DFT results

Task: estimate the WC result for Ni2WTi [P4/mmm] (remark: doubtful).
Answer: total magnetic moment per formula unit 0.01 μB

Task: estimate the PBEsol result for Pd8Cr [I4/mmm] (remark: not the ground state).
Answer: net moment per formula unit 2.15 μB